DFT results

Calculations on Ca₂BiZnO₅ (space group Cmc2₁, No. 36) with r2SCAN (remark: without LO-TO splitting) yield a highest optical phonon frequency at Γ of 562 cm-1.
With r²SCAN+U, we obtain for Sr₃CoSb₂O₉ (space group C2/m, No. 12) (remark: has imaginary modes; without LO-TO splitting) a highest optical phonon frequency at Γ of 767 cm-1.
With PET-OMat-S (machine-learned potential), we obtain for Co₆ZnGaSn₄ (space group P6/mmm, No. 191) (same cell size and shape as Co₆ZnGaGe₄) (remark: without LO-TO splitting) a highest optical phonon frequency at Γ of 427 cm-1.
With SevenNet-l3i5 (machine-learned potential), we obtain for BaMgHg₂Al₂ (space group P3̄m1, No. 164) (remark: without LO-TO splitting) a highest optical phonon frequency at Γ of 207 cm-1.